First-principles data

Q: What does PET-OMAD-S (machine-learned potential) give for MgPb4SSe4 (space group I4/m) ((001) in-plane biaxial strain of -0.5%)?
A: The volume is 26.2 Å³/atom.

Q: What does r²SCAN+rVV10 with HSE06 band edges give for orthorhombic SrCaSi(001) on tetragonal SnO2(100)?
A: The valence offset (film less substrate) is 3.42 eV and the conduction offset (film less substrate) is 1.41 eV.